First-principles data

formula & symmetry & system & theory & remark & result \\
\hline
LiKSO₄ & I4̄, tetragonal & - & GGA-PBEsol & without LO-TO splitting & top zone-centre optical mode 1102 cm-1 \\
ordered TaTe₀.₂₅S₁.₇₅ & P3m1, trigonal & scheme: MBD-FI, parts: layers & HSE06+MBD-FI (on r2SCAN+rVV10's structures) & - & exfoliation energy E_exf from HSE06 with the MBD-FI dispersion correction 20.0 meV/Å² \\
Co₃In₂Ge & Cmmm, orthorhombic & - & HSE06 hybrid DFT & - & average DOS within approximately ±0.2 eV of the Fermi level 0.384 states/eV per atom \\
Y₂Au₆Si₃ & P6̄2m, hexagonal & - & r2SCAN meta-GGA & - & E_f -0.58 eV/atom \\
PZT 50/50 & R3m, rhombohedral & Wᵢ center & HSE06 hybrid DFT & further charges may be stable & transition level (2+/0) above Ev 2.90 eV; transition level (2+/0) below Ec 1.00 eV; acceptor ionization energy (0/−) 3.29 eV; acceptor level (0/−) below Ec 0.61 eV; double acceptor level (−/2−) above Ev 3.37 eV; double acceptor level (−/2−) below Ec 0.53 eV \\
SrPdSn & Pnma & - & r2SCAN meta-GGA & - & volume per atom 24.8 Å³/atom \\
Rb₂Pa(BO₃)₂ & R3̄m, rhombohedral & - & r2SCAN meta-GGA & - & net magnetic moment μ 0.00 Bohr magnetons per atom \\
Y₃Au₂In & P4/mmm, tetragonal & - & PET-OMat-S (machine-learned potential) & - & volume per atom 24.5 Å³/atom \\
V₄CrCo & P4/mmm, tetragonal & - & r2SCAN + spin-orbit coupling & - & Co orbital magnetic moment (spin quantization axis along c) 0.043 μ_B; orbital magnetic moment of chromium with spins along the a axis -0.006 μ_B; orbital magnetic moment of cobalt with spins along the a axis 0.044 μ_B \\
cubic BaF₂(111)/hexagonal Co(0001) interface & - & - & r2SCAN+rVV10 & this method missed its lab check & film material's bulk static relative permittivity normal to the interface 7.33; bulk ε∞,zz of the film material (z along the film normal) 2.30 \\
CdZn3Te4 & P-43m & (210) surface, ending in half a plane of Zn over Te & r2SCAN+rVV10 & - & specific surface energy 0.65 J/m^2 \\
CsEuS₂ (0001) & R3̄m, rhombohedral & terminated by a half-occupied layer of Cs over S & r2SCAN+rVV10 & - & out-of-plane displacement of outer cesium atoms (positive away from the slab centre) -0.32 Å \\
tetragonal GeP & I4mm & - & DFT-LDA & doubtful: it includes the strain energy of another functional's geometry & total-energy difference E − E_P3̄m1 -2.82 meV atom⁻¹ \\
Sb(SO₄)F₃ & P2₁2₁2₁, orthorhombic & - & r2SCAN+rVV10 shifted to the HSE06 gap & - & refractive index extrapolated to infinite wavelength 1.59; high-frequency dielectric constant 2.52; index of refraction at 589 nm 1.60; birefringence in the long-wavelength limit 0.010; birefringence at 589 nm 0.010; νd 62 \\
Cr₂Ge & P3̄m1, trigonal & double counting: fixed, kelvin: 600 & PBEsol+DMFT at 600 K with a fixed double counting & - & DMFT magnetic-ion character of the band-edge states (lesser of the two edge values, 0 if there is no gap or a broad band defines it) 0.00 % \\
SmTl & Pm-3m & (111) surface, ending in half a plane of Tl over Sm & r2SCAN meta-GGA & - & workfunction 3.54 eV \\